compound & symmetry & functional & result \\
\hline
Mg₂Ni₃O₈ & C2/m & r²SCAN+U & avg. on-site spring constant k of Mg 141 N/m; avg. on-site spring constant k of Ni 607 N/m; avg. on-site spring constant k of O 261 N/m \\
ZnTiF₆·6H₂O & R3̄ & r²SCAN+rVV10 & avg. on-site spring constant k of Zn 166 N/m; avg. on-site spring constant k of Ti 509 N/m; avg. on-site spring constant k of O 597 N/m; avg. on-site spring constant k of H 278 N/m; avg. on-site spring constant k of F 123 N/m \\
wurtz-kesterite Ag₂FeSiS₄ & - & r2SCAN & avg. on-site spring constant k of Ag 45 N/m; avg. on-site spring constant k of Fe 121 N/m; avg. on-site spring constant k of Si 280 N/m; avg. on-site spring constant k of S 153 N/m \\
Ca₂GeBr₆ & P3̄1m & r²SCAN+rVV10 & avg. on-site spring constant k of Ca 85 N/m; avg. on-site spring constant k of Ge 62 N/m; avg. on-site spring constant k of Br 52 N/m \\
Cu₂HgSnSe₃S & Cm & r2SCAN & avg. on-site spring constant k of Cu 58 N/m; avg. on-site spring constant k of Hg 63 N/m; avg. on-site spring constant k of Sn 173 N/m; avg. on-site spring constant k of Se 119 N/m; avg. on-site spring constant k of S 128 N/m \\
Sr₃IrO₆ & R3̄ & r2SCAN & avg. on-site spring constant k of Sr 130 N/m; avg. on-site spring constant k of Ir 701 N/m; avg. on-site spring constant k of O 174 N/m \\
In2CrTeO8 & Cmmm & r2SCAN & avg. on-site spring constant k of In 288 N/m; avg. on-site spring constant k of Cr 358 N/m; avg. on-site spring constant k of Te 660 N/m; avg. on-site spring constant k of O 230 N/m \\
Cd₃PCl₃ & P3̄m1 & r²SCAN+rVV10 & avg. on-site spring constant k of Cd 94 N/m; avg. on-site spring constant k of P 194 N/m; avg. on-site spring constant k of Cl 53 N/m \\
Ca₅CoO₆ & C2/m & r²SCAN+U & avg. on-site spring constant k of Ca 163 N/m; avg. on-site spring constant k of Co 88 N/m; avg. on-site spring constant k of O 127 N/m \\
Sr₃Be₂O₅ & P2₁/c & r2SCAN & avg. on-site spring constant k of Sr 130 N/m; avg. on-site spring constant k of Be 316 N/m; avg. on-site spring constant k of O 197 N/m \\
SrBi₆O₄(PO₄)₄ & P1̄ & r2SCAN & avg. on-site spring constant k of Sr 117 N/m; avg. on-site spring constant k of Bi 188 N/m; avg. on-site spring constant k of P 962 N/m; avg. on-site spring constant k of O 277 N/m \\
CsCrP2S7 & C2 & r2SCAN & avg. on-site spring constant k of Cs 20 N/m; avg. on-site spring constant k of Cr 186 N/m; avg. on-site spring constant k of P 369 N/m; avg. on-site spring constant k of S 157 N/m \\